Simulation summary

orthorhombic CaO4Ti2 (Cmcm), Se-on-O substitution (next to 2 Ca and 3 Ti), 1-in-24 replacement
functional: r2SCAN+rVV10
substitution energy: 6.38 eV